First-principles data

| crystal | space group | functional | remark | formation energy per atom [eV atom⁻¹] |
|---|---|---|---|---|
| Rh-Fe compound Rh4Fe | R-3m | r2SCAN meta-GGA | doubtful | -0.02 |
| platinum gallium oxide (PtGaO4) | I41md | r2SCAN meta-GGA | - | -1.15 |
| scandium niobium aluminum carbide (Sc4Nb2Al3C3) | C2/c | r2SCAN meta-GGA | - | -0.61 |
| Rh-Zn-Al compound Rh2ZnAl | P4/mmm | r2SCAN meta-GGA | - | -0.86 |
| zirconium titanium gallium antimonide (Zr3Ti3GaSb2) | P-62m | r2SCAN meta-GGA | - | -0.72 |
| thallium manganese scandium bromide (TlMnScBr6) | P-31c | r2SCAN+U+rVV10 | - | -1.48 |
| cesium neptunium bromide (CsNpBr6) | R-3m | r2SCAN+rVV10 | - | -1.54 |
| cobalt tantalum selenide (Co20TaSe42) | R-3 | r2SCAN+rVV10 | - | -0.33 |